Computed values

When CdMnGe (P4/nmm) is calculated with PBEsol, the magnetic moment is 0.00 μB/formula unit. We ran r²SCAN+rVV10 on Sr₁₀Au₅Bi₂Sb₃ (#139) and found that its magnetic moment is 0.00 μB per formula unit. We ran r2SCAN on VAu₈Al₂ (#8) and found that its magnetic moment per formula unit is 0.00 μB. When CuCoC₄N₄Se₄ (#82) is calculated with LDA (remark: another spin order may be lower), the magnetic moment is 4.00 μB/formula unit. When Sc₂AlSi₂ (#71) is calculated with PBEsol, the net magnetic moment is 0.00 μB per formula unit. When Sr₃SiO (#62) is calculated with HSE06, the total magnetic moment per formula unit is 0.00 μB. We ran r²SCAN+U on Ni₅O₈ (#166) and found that its total magnetic moment per formula unit is 0.00 μB. When Zr₂FeIn (#123) is calculated with PBEsol, the magnetic moment is 0.64 μB per formula unit. We ran r2SCAN on Ta₂Ge₃ (#139) and found that its total magnetic moment is 0.00 μB per formula unit. When Ca₂As (#139) is calculated with r²SCAN+rVV10, the magnetic moment is 0.00 μB per formula unit. We ran PBE on Ta₄NbSi₂B (#46) and found that its total magnetic moment is 0.00 μB per formula unit. When Ni₇Ga (#225) is calculated with r2SCAN, the magnetic moment per formula unit is 4.04 μB.